Q: What does r²SCAN give for TlCd3O4 (#31)?
A: The cell volume V (16 atoms) is 270.9 Å³.

Q: What does LDA give for SnGe4C (I-4m2)?
A: The volume of the conventional unit cell is 234.2 Å³ and the number of formula units Z is 2.

Q: What does r²SCAN give for alpha-Na2IrO3?
A: The volume of the conventional unit cell (24 atoms) is 270.2 Å³.

Q: What does EAM (force field) give for TiAgAl3 (P3m1)?
A: The unit-cell volume (5 atoms) is 99.60 Å³ and the volume per atom is 19.92 Å³.

Q: What does r²SCAN give for phi-AgIn2?
A: The cell volume (12 atoms) is 269.3 Å³ and the volume per atom is 22.45 Å³.

Q: What does PW91 give for Cu (#225)?
A: The volume of the unit cell is 47.36 Å³, the number of atoms in the cell is 4 and the volume per atom is 11.84 Å³.

Q: What does r²SCAN give for Na3RhPu3S8 (#166)?
A: The cell volume (hexagonal axes) is 1064 Å³, the number of formula units Z is 3 and the volume per atom is 23.65 Å³.

Q: What does GGA-PBEsol give for BaCr2SnO6 (P4/mmm)?
A: The cell volume V (10 atoms) is 113.3 Å³.

Task: estimate the GGA-PBEsol result for Be3ZnTe4 (#215).
Answer: cell volume V (Z = 1) 187.5 Å³

Task: estimate the HSE06 result for zinc-blende BeS (F-43m).
Answer: unit cell volume 114.1 Å³ and number of atoms in the cell 8

Q: What does r2SCAN+rVV10 give for Sr5Sb2O2 (#46)?
A: The cell volume is 1053 Å³ and the number of formula units Z is 4.

Q: What does r²SCAN give for MgCdGeSe4 (#62)?
A: The unit cell volume (28 atoms) is 703.1 Å³.